Simulation summary

CdZnTe2 (R3m, no. 160) by bond-order (force field) => unit-cell volume (hexagonal axes, 12 atoms) 367.9 Å³, volume per atom 30.66 Å³
Pt5Ga3 (Cmmm, no. 65) by r2SCAN => unit-cell volume 237.9 Å³, number of atoms in the cell 16
CoPdSn4 (P4/mmm, no. 123) by r2SCAN => unit-cell volume (Z = 1) 125.4 Å³
HfSi3O8 (C2, no. 5) by MACE-MPA-0 (machine-learned potential) => unit-cell volume 410.3 Å³, number of formula units Z 2
RbBiSe2 (R-3m, no. 166) by r2SCAN => unit-cell volume (hexagonal axes, 12 atoms) 387.9 Å³
Ce3PdPt2InSn2 (Amm2, no. 38) by r2SCAN => unit-cell volume (18 atoms) 417.1 Å³, volume per atom 23.17 Å³
PdBr (R-3m, no. 166) by optB86b-vdW => unit-cell volume (hexagonal axes, 12 atoms) 263.8 Å³
RbKLiRhH6 (P3m1) by PBEsol => unit-cell volume 142.7 Å³, number of atoms in the cell 10
Ca2ZnP2 (Pmmn, no. 59) by r2SCAN => unit-cell volume 219.5 Å³, number of formula units Z 2
SrCuSi2 (Cmcm, no. 63) by r²SCAN+D4 => unit-cell volume (Z = 4) 302.8 Å³
MgAlInTe4 (Ama2, no. 40) by HSE06 => unit-cell volume 958.8 Å³, number of formula units Z 4
Cs3RbK2P2 (P3m1, no. 156) by PBEsol => unit-cell volume 314.9 Å³, number of formula units Z 1
Ca3BAsO3 (P63/mmc, no. 194) by PBE => unit-cell volume (16 atoms) 275.9 Å³
Ba3SnS (Pnma, no. 62) by r²SCAN+rVV10 => unit-cell volume 827.2 Å³, number of atoms in the cell 20
CaAl2Si2-type BaCd2As2 (P-3m1, no. 164) by PBE => unit-cell volume (5 atoms) 141.1 Å³
Si3Sn (P-4m2) by GFN1-xTB (tight binding) => unit-cell volume 96.38 Å³, number of formula units Z 1, volume per atom 24.10 Å³